compound & space group & system & functional & thermopower at 600 K for a doping level of 1e+18 cm⁻³ [μV/K] & thermopower at 600 K for a doping level of 1e+19 cm⁻³ [μV/K] & thermopower at 600 K for a doping level of 1e+20 cm⁻³ [μV/K] \\
\hline
Al(OH)$_{2}$Br·2H$_{2}$O & C2/c & n-type carriers & r2SCAN with spin–orbit coupling & -478 & -283 & -113 \\